Simulation summary

C12H8CdI2N2 (space group C2/c) by r2SCAN+rVV10 -> conduction-band density-of-states effective mass 2.6 m₀, effective density of states in the conduction band at 300 K 1.1e+20 cm^-3, splitting between the lowest and second-lowest conduction bands 0.19 eV, effective mass (holes) 3.2 m₀, density-of-states mass m_d* for holes 7.0 m₀, effective density of states at the valence band edge at 300 K 4.7e+20 cm^-3
SrCaTi2Ge2O10 (space group P2_1) by r2SCAN -> average on-site IFC (Sr) 131 N/m, average on-site IFC (Ca) 110 N/m, average on-site IFC (Ti) 339 N/m, average on-site IFC (Ge) 572 N/m, average on-site IFC (O) 235 N/m
(1 3 0)-oriented Nb3C surface (space group Pmmn) by r2SCAN -> surface energy σ 2.60 J/m^2
HgTiVI6 (space group P312) by r2SCAN+U+rVV10 -> absolute local spin moment on Ti including SOC 0.19 μ_B, absolute local spin moment on V including SOC 2.64 μ_B, total spin moment (SOC included) 3.01 μB per formula unit
Ca4Cu3Zn2P5 (space group P6_3/mmc) by r2SCAN -> in-plane (ab) hole effective mass 0.18 m₀, hole effective mass along the c axis 8.7 m₀
V3Ga (space group Pm-3n), with the lattice vectors of Mo3Ga by PBEsol -> density of states within about 0.2 eV of the Fermi energy 1.780 states/eV per atom, spin polarization around the Fermi energy -13.75 %, largest single-site spin moment (m_max) 0.338 μ_B
CsNbS4 (space group C2/c) by r2SCAN+rVV10 -> average partial charge on cesium by Bader partitioning 0.84 e, average partial charge on niobium by Bader partitioning 1.99 e, average partial charge on sulfur by Bader partitioning -0.71 e
Cd4Zn4Se7Te (space group Pmm2), shear strain of +1.5% between the [001] and [100] directions by HSE06 -> calculated electronic band gap 1.60 eV
Tl2HgSnCl4 (space group C2/m) by HSE06 -> calculated electronic band gap 2.08 eV
MoPt2Si3/Ge(111) stack by r2SCAN -> interfacial energy σ 0.62 J/m^2
Nb2Co7 (space group Fmmm), absolute temperature 600 K by r2SCAN -> frequency below which phonons contribute 50% of κ_L 92 cm⁻¹, frequency below which phonons contribute 90% of κ_L 211 cm⁻¹
SrCuInS3 (space group P2_1/m), La_Sr by HSE06 (remark: further charges may be stable) -> E(1+/1−) - E_VBM 1.60 eV, E_CBM - E(1+/1−) 0.06 eV
AgCo(SeO3)2 (space group Pna2_1) by r2SCAN+U -> Ag-site V_zz -6.35 ×10²¹ V/m², quadrupole asymmetry parameter for silver 0.71, Co-site V_zz -2.65 ×10²¹ V/m², quadrupole asymmetry parameter for cobalt 0.63, magnitude of e²qQ/h at the Co site 26.9 MHz, frequency of the uppermost Co NQR line 5.52 MHz
La2Co5Si4 (space group Fmmm) by r2SCAN -> d ln M/d ln V 1.58, hydrostatic bulk modulus 124 GPa
YPd6Ga (space group P4/mmm) by r2SCAN -> a 4.043 Å, c lattice constant 7.800 Å, mass per unit volume 10.38 g/cc, mean nearest-neighbour (NN) spacing 2.747 Å
Nb4SnC2S (space group P-6m2) by r2SCAN -> unscreened Drude plasma energy 4.90 eV, minimum unscreened ħω_p over polarizations 3.30 eV, lowest volume plasmon energy E_p 21.07 eV, −Re(ε)/Im(ε) at a wavelength of 633 nm 0.48, solar absorptance α_s (opaque) 38 %, T_lum (film thickness 10 nm) 30 %
Ag3AsSe4 (space group Pmn2_1), P_Se, 4b site (0.24, 0.63, 0.5), under growth conditions most favorable to the defect by r2SCAN+rVV10 with HSE06 band edges (remark: further charges may be stable) -> formation energy in the +1 charge state with the Fermi level at the valence band maximum 2.06 eV, formation energy in the -1 charge state with the Fermi level at the valence band maximum 2.15 eV
SrYAg2 (space group Amm2) by r2SCAN -> average partial charge on strontium by Bader partitioning 1.29 e, average partial charge on yttrium by Bader partitioning 1.51 e, average partial charge on silver by Bader partitioning -1.40 e
Ba2BiTaO6 (space group C2/m), +1.5% biaxial strain parallel to (010) by HSE06 -> maximum first-shell Ba–neighbour separation r_max 2.876 Å, ε_zz (z normal to the (010) plane) -1.236 %
InAlAsSb (space group Pmn2_1) by HSE12 -> calculated electronic band gap 1.33 eV
γ-Ti3O5 by r2SCAN+U -> elastic stiffness C44 96.1 GPa, elastic stiffness C55 84.3 GPa, elastic stiffness C66 96.8 GPa, elastic stiffness C15 34.9 GPa, elastic stiffness C25 2.4 GPa, elastic stiffness C35 -8.2 GPa
Sr2ZnPtO6 (space group R-3) by r2SCAN -> ε_1 at 633 nm 2.1, imaginary part of the dielectric function at 633 nm 3.0
Mg3SnS2Te2 (space group P3m1), 6 GPa by r2SCAN (remark: without LO-TO splitting) -> highest phonon wavenumber at q = 0 (without LO–TO splitting) 402 cm⁻¹
HfCoCuSn (space group F-43m) by r2SCAN -> B/G 3.13, longitudinal speed of sound 4.37 km s⁻¹, transverse speed of sound 2.07 km s⁻¹, Debye velocity 2.33 km s⁻¹, Debye temperature θ_D 278 K, minimum phonon thermal conductivity 0.76 W/(m·K)
KSnFI2 (space group P2_1/m), +3% (001) biaxial strain, out-of-plane dimension fixed by LDA -> strain energy per atom 6.726 meV atom⁻¹, mean biaxial stress (tension positive) 1.087 GPa
Ge0.6Mg0.4O1.37N0.15/GaN heterojunction by dielectric-dependent PBE0 (remark: a learned potential made the glass) -> calculated insulator band gap 5.498 eV
SrGeO4H2 (space group I-42d) by r2SCAN shifted to the HSE06 gap -> real part of the refractive index at 589 nm with the electric field perpendicular to c 1.72, n_c(589 nm) 1.68
Ni2PdTiO6 (space group R3), at 600 K by r2SCAN+U -> frequency below which phonons contribute 50% of κ_L 80 cm⁻¹, frequency below which phonons contribute 90% of κ_L 192 cm⁻¹
VIr3/H-terminated diamond(111) stack by r2SCAN -> interfacial energy σ 0.66 J/m^2
Cs6CdCl8 (space group Fm-3m) by r2SCAN+rVV10 -> average volume of cesium atoms by Bader partitioning 38.8 Å3, average volume of cadmium atoms by Bader partitioning 16.5 Å3, average volume of chlorine atoms by Bader partitioning 36.2 Å3
HfS2 (space group C2/m) by r2SCAN -> mass per unit volume 5.949 g/cc, mean nearest-neighbour (NN) spacing 2.519 Å, a 18.68 Å, cell parameter along the b axis 3.678 Å, c lattice constant 5.914 Å, angle between the a and c axes of the conventional cell 90.41 ° [measured: HfS2 (hexagonal, P-3m1): density = 6.03 g/cm³ (theoretical density)]
Ca2ZnGe2 (space group C2/m) by r2SCAN -> ρλ along the worst axis 175 ×10⁻¹⁶ Ω m²